First-principles data

Q: What does DFT-r2SCAN give for ordered Hf0.5Zr4.5In in No. 123?
A: The total DOS at the Fermi energy calculated with SOC is 0.85 per eV per atom.

Task: estimate the DFT-r2SCAN result for Cu12 Ni1 Pt3 in No. 123.
Answer: total DOS at the Fermi energy calculated with SOC 0.47 per eV per atom and cohesive energy with SOC 4.27 eV/atom

Task: estimate the DFT-r2SCAN result for C1 Hf2 P1 in No. 166.
Answer: total DOS at the Fermi energy calculated with SOC 0.29 per eV per atom and cohesive energy with SOC 6.96 eV/atom

Q: What does r²SCAN+rVV10 give for Au1 Fe1 Te4 in No. 12?
A: The total DOS at the Fermi energy calculated with SOC is 0.52 per eV per atom.

Task: estimate the DFT-r2SCAN result for La1 Sn3 Ti1 in No. 194.
Answer: total DOS at the Fermi energy calculated with SOC 0.29 per eV per atom

Task: estimate the r²SCAN+rVV10 result for Pt1 Se6 V2 in No. 12.
Answer: total DOS at the Fermi energy calculated with SOC 0.35 per eV per atom

Task: estimate the DFT-r2SCAN result for Co3 Cr2 Ir3 in No. 38.
Answer: total DOS at the Fermi energy calculated with SOC 0.77 per eV per atom and cohesive energy with SOC 5.07 eV/atom

Task: estimate the DFT-r2SCAN result for Pd2 Pt1 Ti1 in No. 63.
Answer: total DOS at the Fermi energy calculated with SOC 0.29 per eV per atom

Task: estimate the DFT-r2SCAN result for Au1 Cu2 Mg8 in No. 12.
Answer: total DOS at the Fermi energy calculated with SOC 0.32 per eV per atom

Q: What does DFT-r2SCAN give for Rh2ZrSn in I4/mmm?
A: The total DOS at the Fermi energy calculated with SOC is 0.32 per eV per atom.

Task: estimate the r²SCAN+rVV10 result for CaTeSe2 in P4/mmm.
Answer: total DOS at the Fermi energy calculated with SOC 0.27 per eV per atom

Task: estimate the DFT-r2SCAN result for Cu1 Sn1 Ti2 in No. 123.
Answer: total DOS at the Fermi energy calculated with SOC 0.28 per eV per atom

Q: What does DFT-r2SCAN give for Ba1 Mg4 Sn2 in No. 136?
A: The total DOS at the Fermi energy calculated with SOC is 0.40 per eV per atom.

Task: estimate the DFT-r2SCAN result for SrMg2IrZn in P4/mmm.
Answer: total DOS at the Fermi energy calculated with SOC 0.44 per eV per atom

Q: What does DFT-r2SCAN give for LaZrPd2Sb2 in P-3m1?
A: The total DOS at the Fermi energy calculated with SOC is 0.22 per eV per atom.

Task: estimate the DFT-r2SCAN result for Ni3 Rh1 Sb4 Sr2 in No. 115.
Answer: total DOS at the Fermi energy calculated with SOC 0.63 per eV per atom